Simulation summary

| Crystal | Space group | Case | Method | Remark | Result |
|---|---|---|---|---|---|
| Mn2 Ta1 Ti1 | No. 123 | - | DFT (r2SCAN) | - | Fermi-level DOS including spin-orbit effects 0.50 per eV per atom; E_coh with spin-orbit coupling 4.78 eV/atom |
| As2 La1 Ni2 Zr1 | No. 164 | - | DFT (r2SCAN) | - | modulus of rigidity (G) 60.1 GPa; Young's modulus E 156 GPa; Poisson's ratio (μ) 0.30; density 7.55 g/cm^3; hydrostatic bulk modulus 126 GPa; universal anisotropy index A^U 0.20 |
| Co8 La1 P5 | No. 59 | - | DFT (r2SCAN) | - | resistivity–mean free path product along the worst axis 431 ×10⁻¹⁶ Ω m² |
| As7 Co12 La2 | No. 174 | - | DFT (r2SCAN) | - | net magnetization 0.44 T; degree of spin polarisation at the Fermi energy 10 % |
| Sr2Au4Ge3As | P-4m2 | - | DFT (r2SCAN) | - | real part of the relative permittivity at 633 nm -4.6; optical dielectric constant (imaginary part, 633 nm) 12 |
| KNaHfS3 | C2/m | - | DFT (r2SCAN) | - | formation energy -1.7 eV/atom |
| Ba4 La1 Nb3 O15 Ti1 | No. 156 | - | DFT (r2SCAN) | signs depend on the cell's orientation | SHG coefficient d22 0.69 pm/V; SHG coefficient d33 0.68 pm/V; SHG coefficient d31 -0.07 pm/V |
| N2 O3 Zr8 | No. 12 | - | DFT (r2SCAN) | - | bulk modulus B 183 GPa |
| Zr5SnGe2 | I4/mcm | - | DFT (r2SCAN) | - | computed energy gap including spin-orbit interaction 0.00 eV |
| Pt2 Sc1 Sn2 V1 | No. 31 | - | DFT (r2SCAN) | - | modulus of rigidity (G) 53.8 GPa; Young's modulus E 141 GPa; Poisson's ratio (μ) 0.31; density 9.88 g/cm^3; hydrostatic bulk modulus 123 GPa; universal anisotropy index A^U 0.08 |
| CaYSc2Se4 | P2/m | - | DFT (r2SCAN) | - | resistivity–mean free path product along the worst axis 17.2 ×10⁻¹⁶ Ω m² |
| tsumoite (BiTe) | - | Bi 4f core-level photoemission, reference: bismuth, in space group 166 | DFT (r2SCAN) | - | XPS binding energy referenced to E_F 157.61 eV; BE shift 0.61 eV; core-level binding energy shift due to initial-state effects 0.62 eV; final-state screening contribution to the chemical shift -0.01 eV |
| Bi1 Ce1 K2 S4 | No. 10 | - | r2SCAN+rVV10 | - | site-projected magnetic moment of Ce 1.00 μB |
| WZ GaAs | - | Hᵢ | r2SCAN with HSE06 band edges | - | charge-state transition level (+1/−1) referenced to the VBM 0.65 eV; charge-state transition level (+1/−1) under the CBM 0.70 eV |
| Ac1 Co3 F12 K2 | No. 148 | - | hybrid DFT (HSE06) | - | computed E_gap 0.0 eV |
| Ca7 N2 Sb3 | No. 139 | - | DFT (PBEsol) | - | cell volume per atom 24 A^3/atom |
| Au6 Ba2 Pb1 Tl5 | No. 6 | - | DFT (PBEsol) | - | formation energy -0.3 eV/atom |
| Ba4N2ICl | R-3m | - | hybrid DFT (HSE06) | - | computed E_gap 1.9 eV |
| In1 Ir1 Ti2 | No. 123 | - | DFT (r2SCAN) | - | absorptive part ε_2 of the interband dielectric function averaged from 800 to 2500 nm 24 |
| ordered BaSe₀.₇₅S₀.₂₅ | No. 166 | - | r2SCAN+rVV10 | - | valence-band hole effective mass within the ab plane 0.98 m_e; m_h* along c 0.99 m_e |
| Al10 Nb1 Ru2 Ta1 Ti2 | No. 139 | - | MACE-MPA-0 (machine-learned potential) | - | formation energy -0.3 eV/atom |
| Ag1 Cu1 O4 V1 | No. 62 | at T = 300 K | DFT (r2SCAN) | - | Λ_median of heat-carrying phonons 8.5 nm; median group speed of heat-conducting phonon modes 2.0 km s⁻¹; median lifetime of the phonons responsible for heat conduction 4.3 ps |
| In2 Te4 Zn1 | No. 82 | - | r2SCAN and r2SCAN+rVV10 | - | ordinary refractive index 2.966; index of refraction for c-polarized light 2.934 |
| Ca2Cu5Al12 | R-3m | - | DFT (r2SCAN) | - | 3d-projected electron count per Cu site in the occupied bands 9.7; occupied Cu 3d band center relative to the Fermi level -4.02 eV; 3p-projected electron count per Al site in the occupied bands 2.5; occupied Al 3p band center relative to the Fermi level -4.10 eV |
| N1 Sc2 Zn1 (001) | No. 63 | 4.4 Å thick layer | r2SCAN+D3(BJ) | - | average DOS within approximately ±0.2 eV of the Fermi level 0.923 states/eV per atom |
| CsTlW2O8 | P-3 | - | r2SCAN+U | - | net spin moment 0.0 μ_B/atom |
| Ca2PdPt5Al4 | Cmmm | - | DFT (r2SCAN) | - | density 9.964 g/cm^3; mean nearest-neighbor separation 2.646 Å; unit-cell parameter a 5.600 Å; b lattice parameter 9.701 Å; length of lattice vector c 7.792 Å; mean separation ⟨d⟩ between platinum and its 8 closest neighbors 2.665 Å |
| As1 S3 Sc1 Se1 | No. 1 | using the GaAsS₃Se cell parameters | DFT (PBEsol) | - | ε_s 14 |
| Ba1 Ca2 O3 | No. 164 | at T = 300 K | DFT (r2SCAN) | - | phonon frequency below which 50% of the heat is carried 82 cm-1; phonon frequency below which 90% of the heat is carried 277 cm-1 |
| BaAl2ZrO6 | P-3m1 | - | DFT (r2SCAN) | - | hole effective mass m_h* harmonically averaged over directions 1.405 m_e |
| Na₂Te (110)/LaYO₃ (100) interface | - | - | r2SCAN+rVV10 | - | work of separation per unit area 0.61 J/m^2; shortest nearest-neighbour distance across the interface 2.21 Å; interfacial dipole shift 0.00 eV |
| Cr1 O6 Sc1 Sr3 | No. 167 | - | r2SCAN+U | - | cell volume per atom 13 A^3/atom |